At the r²SCAN level, ordered AgInZrTe1.5Se1.5 (Pm) shows an average distance d_avg from Te to the 3 nearest atoms of 2.956 Å and an average distance d_avg from Se to the 3 nearest atoms of 2.676 Å.